Simulation summary

DFT-PBE run on hexagonal BaRh₃B₂ (barium rhodium boride) in #191 finished: unit cell volume (Z = 1) = 85.50 Å³
PBEsol+SOC run on antiperovskite Ti₃InC in #221 finished: unit cell volume = 74.06 Å³, number of formula units Z = 1
r2SCAN+D3(BJ) run on NbSe2 in P63mc finished: unit cell volume (6 atoms) = 132.3 Å³, volume per atom = 22.05 Å³
DFT-r2SCAN run on monoclinic La₄Zn₄Al₃In intermetallic in #6 finished: unit cell volume = 284.1 Å³, number of atoms in the cell = 12
DFT-r2SCAN run on orthorhombic LiHoZrS₄ (lithium holmium zirconium sulfide) in #74 finished: unit cell volume (28 atoms) = 645.1 Å³
PET-MAD-S 1.6 (machine-learned potential) run on TiVRh in P2/c finished: unit cell volume (Z = 8) = 345.6 Å³
DFT-r2SCAN run on tetragonal RbBaYWO₆ in #129 finished: unit cell volume (Z = 2) = 294.2 Å³, volume per atom = 14.71 Å³
DFT (LDA) run on hexagonal Ni₃SnBi intermetallic in #187 finished: unit cell volume = 78.49 Å³, number of formula units Z = 1, volume per atom = 15.70 Å³